{"compound": "Na₄MgSi₂Se₆", "space_group": "C2", "system": "conduction-band electrons", "method": "HSE06+SOC", "highest power factor over relaxation time (300 K) [×10¹⁰ W/(m K² s)]": 17, "highest power factor over relaxation time (600 K) [×10¹⁰ W/(m K² s)]": 35, "highest power factor over relaxation time (900 K) [×10¹⁰ W/(m K² s)]": 45}
{"compound": "BaLa₂MgO₅", "space_group": "Immm", "system": "conduction-band electrons", "method": "HSE06+SOC", "highest power factor over relaxation time (300 K) [×10¹⁰ W/(m K² s)]": 4.9, "highest power factor over relaxation time (600 K) [×10¹⁰ W/(m K² s)]": 16, "highest power factor over relaxation time (900 K) [×10¹⁰ W/(m K² s)]": 28}
{"compound": "GeO₂", "space_group": "C2", "system": "p-type conduction", "method": "HSE06+SOC", "remark": "The holes are so heavy that they may hop rather than move in bands, which the calculation assumes", "highest power factor over relaxation time (300 K) [×10¹⁰ W/(m K² s)]": 10, "highest power factor over relaxation time (600 K) [×10¹⁰ W/(m K² s)]": 12}
{"compound": "CuAu-I In₀.₅Al₀.₅As", "system": "p-type conduction", "method": "r²SCAN+SOC", "highest power factor over relaxation time (300 K) [×10¹⁰ W/(m K² s)]": 7.8, "highest power factor over relaxation time (600 K) [×10¹⁰ W/(m K² s)]": 29, "highest power factor over relaxation time (900 K) [×10¹⁰ W/(m K² s)]": 59}
{"compound": "CdGaAsS", "space_group": "R3m", "system": "p-type conduction", "method": "r²SCAN+SOC", "remark": "The undoped crystal's own electrons and holes change the coefficient by 10 μV/K or more up to 10¹⁸ per cm³ at 900 K, and the second set's often at heavier doping and lower temperature too. Those values hang on the gap, and on giving electrons and holes the same relaxation time. r2SCAN usually makes a gap too narrow. HSE06 gives these bands a gap of 1.30 eV", "highest power factor over relaxation time (with a coefficient of at least 100 microvolt per K, 300 K) [×10¹⁰ W/(m K² s)]": 4.9}
{"compound": "CaAl₂O₄-II", "system": "conduction-band electrons", "method": "r²SCAN+SOC", "highest power factor over relaxation time (300 K) [×10¹⁰ W/(m K² s)]": 2.7, "highest power factor over relaxation time (600 K) [×10¹⁰ W/(m K² s)]": 7.6, "highest power factor over relaxation time (900 K) [×10¹⁰ W/(m K² s)]": 14}
{"compound": "ordered Sr₀.₈Ca₀.₂F₂", "space_group": "I4/m", "system": "conduction-band electrons", "method": "HSE06+SOC", "highest power factor over relaxation time (300 K) [×10¹⁰ W/(m K² s)]": 3.1, "highest power factor over relaxation time (600 K) [×10¹⁰ W/(m K² s)]": 8.5, "highest power factor over relaxation time (900 K) [×10¹⁰ W/(m K² s)]": 15}
{"compound": "TaON", "space_group": "I41md", "system": "holes", "method": "r²SCAN+SOC", "highest power factor over relaxation time (300 K) [×10¹⁰ W/(m K² s)]": 6.9, "highest power factor over relaxation time (600 K) [×10¹⁰ W/(m K² s)]": 26, "highest power factor over relaxation time (900 K) [×10¹⁰ W/(m K² s)]": 52}